First-principles data

compound; symmetry; experiment; functional; result
Mg₆SeS₅; C2/m; -; Boltzmann equation in the hybrid HSE06; "κph anisotropy ratio (max/min, 300 K, HSE06-BTE) 1.16; κL along the lowest-κ direction at 300 K (HSE06, BTE) 5.46 W m⁻¹ K⁻¹; mean relative phonon linewidth at 300 K (BTE, HSE06) 1.97 %; orientation-averaged phonon thermal conductivity at 300 K calculated with the HSE06 hybrid functional 5.82 W m⁻¹ K⁻¹"
chalcopyrite zinc germanium phosphide; I4̄2d; thermal conductivity = 36 W/(m K) (chalcopyrite, single crystal); Boltzmann equation in the hybrid HSE06; "κph anisotropy ratio (max/min, 300 K, HSE06-BTE) 1.05; κL along the lowest-κ direction at 300 K (HSE06, BTE) 40.09 W m⁻¹ K⁻¹; mean fractional phonon linewidth ⟨Γ/ω⟩ at T = 300 K from HSE06 0.7 %; orientationally averaged κph at T = 300 K from the BTE with HSE06 force constants 40.70 W m⁻¹ K⁻¹"